DFT results

Crystal	Space group	Theory	Formation energy ΔEcp relative to the most competing phases [meV per atom]	Cohesive energy of the solid [eV per atom]	N(EF) [per eV per atom]
Sr2Ge2Si	Cmcm	r2SCAN	24	3.77	0.30